Q: What does r2SCAN give for RbCdInI6 (P312, trigonal)?
A: The unit-cell volume (9 atoms) is 414.4 Å³.

Task: estimate the r2SCANh result for SrMg15Ta8N24 (P1, triclinic).
Answer: volume of the unit cell 644.6 Å³ and number of formula units Z 1

Task: estimate the r2SCAN+rVV10 result for Ga2SbP (I-42d, tetragonal).
Answer: cell volume V (16 atoms) 381.6 Å³ and volume per atom 23.85 Å³

Task: estimate the optB88-vdW result for HfPt2S2Se4 (Cm).
Answer: volume of the unit cell 401.1 Å³, number of atoms in the cell 18 and volume per atom 22.28 Å³

Task: estimate the PBEsol result for InGaAlP3 (P3m1, trigonal).
Answer: conventional cell volume (6 atoms) 131.5 Å³

Task: estimate the PBEsol result for Li2RhGaO4 (P-3m1).
Answer: conventional cell volume 89.75 Å³, number of atoms in the cell 8 and volume per atom 11.22 Å³

Q: What does PBEsol give for MoCo3 (P-6m2, hexagonal)?
A: The unit cell volume (4 atoms) is 47.03 Å³.

Task: estimate the PBEsol result for SrAg4P2 (R-3m, rhombohedral).
Answer: volume of the unit cell (hexagonal axes, Z = 3) 399.6 Å³

Q: What does MACE-MPA-0+D3(BJ) (machine-learned potential) give for Mg2BrCl3 (C2/m, monoclinic)?
A: The conventional cell volume is 562.8 Å³, the number of atoms in the cell is 24 and the volume per atom is 23.45 Å³.

Q: What does r2SCAN+rVV10 give for CsLi2Cl3 (Pbcn, orthorhombic)?
A: The unit cell volume (24 atoms) is 605.3 Å³.

Task: estimate the r2SCAN+rVV10 result for C11H6ClN4O3Re (P-1).
Answer: unit cell volume (Z = 2) 602.2 Å³

Task: estimate the HSE06 result for Ba3Mn2O3S4 (P63).
Answer: unit-cell volume (24 atoms) 534.4 Å³